InAl2F7 (Pmc21) was studied in an optimally tuned hybrid (PBE-based, with a spin-orbit correction), where its theoretical excess of the least direct gap over the band gap, by the optimally tuned hybrid equals 0.91 eV.

Within an optimally tuned hybrid (PBE-based, with a spin-orbit correction), In4Te7Se3 (Pm) is found to have a theoretical excess of the least direct gap over the band gap, by the optimally tuned hybrid of 0.02 eV.